Simulation summary

Crystal & Symmetry & Method & Formation energy [eV atom⁻¹] \\
\hline
K2TlBiI6 & R3, rhombohedral & r2SCAN+rVV10 & -1.00 \\
Zr3Ni2AuZn3 & P-62m, hexagonal & r2SCAN meta-GGA & -0.48 \\
YNbGe & P4/nmm, tetragonal & r2SCAN meta-GGA & -0.76 \\
Ni2Mn3V(PO4)6 & P1, triclinic & r2SCAN+U & -2.22 \\